Computed values

At the DFT-HSE06 level, trimanganese silicide (Pm-3n) (under 8 GPa pressure) (remark: doubtful: the cell isn't fully relaxed) shows a mean density of states in a window of roughly ±0.2 eV centred on EF of 0.482 states/eV per atom, a DOS spin polarization near EF of -20.82 % and a largest atomic spin magnetic moment of 3.393 μB. Measurements on Mn3Si (Heusler type, Fm-3m) at ambient pressure find an ordered moment of 2 μB (for Mn, Mn I site, approximate).
At the DFT-r2SCAN level, Sr8MgIn2 (Immm) shows a Sr 4d PDOS at EF (states/eV/Sr atom) of 0.46, an In 5s PDOS at EF (states/eV/In atom) of 0.012 and an In 5p PDOS at EF (states/eV/In atom) of 0.31.
According to DFT-r2SCAN, rubidium monouranate (I4/mmm) has a Rb RMS displacement per axis at 298 K of 0.121 Å, a U RMS displacement per axis at 298 K of 0.071 Å and an O RMS displacement per axis at 298 K of 0.118 Å.
According to r2SCAN + spin-orbit coupling, CuNiCr₄Se₈ (F-43m) has a μ_orb of Cu (spins ∥ a) of 0.011 μB, a μ_orb of Ni (spins ∥ a) of 0.121 μB and a μ_orb of Cr (spins ∥ a) of -0.005 μB.
According to r2SCAN+rVV10, Tl₂DyCl₅ (Pnma) has a shear modulus G of 12 GPa and a tensile modulus of 31 GPa.
At the DFT-r2SCAN level, melilite-type La₂Be₂GeO₇ shows a root-mean-square displacement of lanthanum along the c axis at 298 K of 0.070 Å, a u_rms,⊥c(La, 298 K) of 0.063 Å, a root-mean-square displacement of beryllium along the c axis at 298 K of 0.070 Å, a u_rms,⊥c(Be, 298 K) of 0.078 Å, a root-mean-square displacement of germanium along the c axis at 298 K of 0.061 Å and a u_rms,⊥c(Ge, 298 K) of 0.057 Å.
At the r2SCAN+rVV10 level, cubic FeNi₃(110) deposited on cubic ScPtSb(110) (remark: this method failed a lab check: work of separation) shows a work per unit area to separate the interface into two free surfaces of 3.12 J/m².
According to PBEsol+DMFT, TiCr₂Co₉ (P4/mmm) has a highest long-lived on-site d-electron moment in the paramagnetic (PM) phase of 0.245 μB, a max. instantaneous d moment of 2.041 μB and a quasi-particle mass in units of the bare band mass of 1.525.
According to PET-MAD-S 1.6 (machine-learned potential), HfTiAu2 (P4mm) (-2.25% biaxial strain in the (001) plane, other dimensions held) has a softest optical mode frequency at q = 0 (negative if unstable) of 108.2 cm-1.
According to DFT-r2SCAN, TaPt₆Ag (P4/mmm) has a real permittivity ε′ at 633 nm of 9.0 and an absorptive part ε2 of the complex permittivity for 633 nm light of 39.
According to rev-vdW-DF2, Bi2SiSe4 (R-3m) has a net spin moment of 0.00 μB/atom.
At the DFT-r2SCAN level, YCo₄Si₆ (I-42m) shows an yttrium electric field gradient (Vzz) of 11.8 ×10²¹ V/m², an asymmetry parameter of the electric field gradient at Y of 0.00, a cobalt electric field gradient (Vzz) of -3.60 ×10²¹ V/m², an asymmetry parameter of the electric field gradient at Co of 0.07, a magnitude of the Co quadrupole coupling constant of 36.5 MHz and a position of the highest-frequency peak in the cobalt NQR spectrum of 7.83 MHz.
According to r2SCAN+rVV10 and r2SCAN, rock-salt rubidium iodide (Fm-3m) has a wavenumber ν̃ of the most intense IR line of 82 cm-1, an infrared intensity IIR of the strongest IR-active phonon of 72.8 km/mol, a total infrared absorption intensity of 72.8 km/mol and a highest polar longitudinal optical phonon frequency of 107 cm-1. In experiments on it, the zone-centre LO phonon is 99 cm⁻¹ (NaCl structure, 298 K, IR reflectivity analysis).
According to DFT-PBEsol, ZrFe₅ (F-43m) has a Debye characteristic temperature from elastic data of 469.0 K.
At the MACE-MPA-0 (machine-learned potential) level, TiGe (Pnma) shows a volume of 16.0 Å^3/atom.
At the DFT-r2SCAN level, CaZn₂As₂ (P-3m1) (-3% equibiaxial strain in (0001), other strain components zero) shows an electron effective mass m* of 0.30 m_e.
At the r2SCAN+rVV10 level, Sn₄S₅ (I4/m) shows a Sn–S nearest-neighbor distance of 2.69 Å.
According to PET-OMat-S (machine-learned potential), Sc8Fe3RuPd4 (I4/mmm) (-0.5% uniaxial strain along [001]) has a strain energy of 0.132 meV per atom and a longitudinal stress in uniaxial tension (+) or compression (−) of -0.510 GPa.
At the r2SCAN+rVV10 level, Sr₆S₅ (C2/m) shows a calculated Eg (direct) of 0.40 eV.
According to DFT-r2SCAN, HfPd₂Au₄ (C2/m) has a plasma frequency of 3.52 eV, a vF,rms of 6.31 ×10⁵ m/s, a product of electrical resistivity ρ and carrier mean free path λ of 27.9 ×10⁻¹⁶ Ω m², a minimum plasma energy ħω_p of 2.62 eV, an ωp,max of 4.27 eV and a ρ0λ along the best axis of 18.4 ×10⁻¹⁶ Ω m².
According to DFT-r2SCAN, MgRhGa₄ (Pmma) has a CIE L* of 83, a CIE a* of -1, a b* value of -1 and a CIE 1976 a,b chroma of 1.
At the DFT-r2SCAN level, Hf₄NbRu₅ (P4/mmm) shows a DOS at EF of 0.40 per eV per atom.
According to DFT-r2SCAN, Au2PbP2 (Cmcm) has an ε″ (interband, 3 eV) of 11 and an ε″ (interband, 5 eV) of 9.3.
According to r2SCAN+rVV10, CsBiGeS₄ (P2₁/c) has a cesium electric field gradient (Vzz) of 5.79 ×10²¹ V/m², an asymmetry parameter of the electric field gradient at Cs of 0.12, a magnitude of the Cs quadrupole coupling constant of 0.480 MHz, a position of the highest-frequency peak in the cesium NQR spectrum of 0.103 MHz, a bismuth electric field gradient (Vzz) of 10.2 ×10²¹ V/m² and an asymmetry parameter of the electric field gradient at Bi of 0.49.
At the r2SCAN+rVV10 level, CuTe₂I (P2₁/c) shows an elastic stiffness C46 of 0.5 GPa.
At the DFT-r2SCAN level, MnFe4B2P (I4/mcm) shows an absorptive part ε2 of the complex permittivity for 633 nm light of 20.
At the EV93 level, CsRbH2S2 (Pm) shows a ⟨ε∞⟩ of 2.594 and a n∞ (orientational average) of 1.611.
At the r2SCAN+rVV10 level, C₅H₃NOS (P2₁/c) shows an elastic stiffness C44 of 6.1 GPa, an elastic stiffness C55 of 6.8 GPa, an elastic stiffness C66 of 1.7 GPa, an elastic stiffness C15 of 0.3 GPa, an elastic stiffness C25 of -0.8 GPa and an elastic stiffness C35 of -3.0 GPa.
At the r2SCAN+rVV10 with HSE06 band edges level, P on Si's site in Ag2MgSiTe4 (I-42m) (in the growth that favours it most) shows an E_form (EF at midgap) of 1.58 eV.
According to DFT-HSE06, TbWO4Br (P-1) (remark: 4f levels left out) has a calculated energy band gap of 3.68 eV.
According to r2SCAN+rVV10, AgBiSn₂Se₄ (P2/m) has an elastic stiffness C46 of 13.3 GPa.
According to DFT-r2SCAN, Ag₆Zn₂Ga (C2/c) has a worst-axis resistivity scaling figure of merit ρ0 × λ of 13.0 ×10⁻¹⁶ Ω m².